Al3CuSiAs4Se [P1], temperature: 300; DFT-HSE06; HSE06 lattice thermal conductivity κ_lat in the c direction at 300 K from the phonon Boltzmann equation: 11.49 W m-1 K-1
CuAu-type GaCuSe2, temperature: 300; DFT-HSE06; HSE06 lattice thermal conductivity κ_lat in the c direction at 300 K from the phonon Boltzmann equation: 6.58 W m-1 K-1